Calculated properties

[r2SCAN] Lu3AlO6 (R3), at 9 GPa (remark: doubtful): directional harmonic mean hole mass ⟨1/mh*⟩⁻¹ = 1.375 m0
[HSE06 on a learned potential's paths] fluor-buergerite (NaFe₃Al₆Si₆O₂₁(BO₃)₃F), V_F migration, ion charge: -1, path: the easiest: activation barrier for hopping = 5.39 eV
[r2SCAN] BaLaCuSi3 (Fmmm): ΔEf = -0.61 eV per atom
[r2SCAN] InTaO₄ (#109): ΔEf = -2.57 eV per atom
[r2SCAN] La₆Co₂Ge (#71): volume = 27.9 Å^3/atom
[r2SCAN] TaNb₃Se₆ (#182): 5d orbital population per Ta atom (occupied states) = 4.0, VBM-referenced center of mass of the occupied Ta 5d partial DOS = -3.02 eV, 4d orbital population per Nb atom (occupied states) = 4.3, VBM-referenced center of mass of the occupied Nb 4d partial DOS = -3.14 eV, 4p orbital population per Se atom (occupied states) = 4.3, VBM-referenced center of mass of the occupied Se 4p partial DOS = -4.34 eV
[HSE06] Cs₂Ac₂PaSe₆ (#12): calculated lowest direct bandgap = 2.34 eV
[r2SCAN+rVV10] La₆IrSe₃S₂ (#12): elastic constant C46 = -9.8 GPa
[r2SCAN+rVV10] IGZO glass (Ga:In:Zn = 38:34:28) (remark: a learned potential made the glass): density ρ = 5.84 g/cc
[r2SCAN] MoFeCo6 (P4/mmm): volume = 11.2 Å^3/atom
[r2SCAN] VW₅B₃ (#8): G = 183 GPa, modulus of elasticity = 462 GPa
[HSE06] SrPb₄Se₅ (#123): calculated bandgap energy = 0.96 eV
[r2SCAN+U+rVV10] FeI₂ (#12): effective mass of electrons in the layer plane = 1.6 m0, electron DOS mass mde = 4.3 m0, Nc at 300 K = 2.3e+20 cm⁻³, E(next same-spin CB) − E(lowest CB) = 0.27 eV, effective mass of a hole (m*h) = 1.1 m0, in-plane effective mass of holes = 0.81 m0
[r2SCAN] Y₆PtP₂Se₃ (#12): unscreened free-electron (Drude) plasma energy = 2.63 eV, smallest principal value of unscreened ħω_p = 2.04 eV, lowest plasmon frequency = 16.08 eV, solar absorptance of an opaque sample = 59 %, luminous transmittance of a 10 nm thick film = 65 %, hyperbolic spectral bandwidth Δ(ħω) = 0.00 eV
[r2SCAN] chalcopyrite AgGaS₂ (remark: signs depend on the cell's orientation): piezoelectric tensor component e14 = 0.32 C/m2, piezoelectric tensor component e36 = 0.12 C/m2
[r2SCAN+rVV10] PtCoO₂ (0001)/SrAgP (0001): shortest film–substrate distance = 2.23 angstrom, potential step due to the interface dipole = 0.18 eV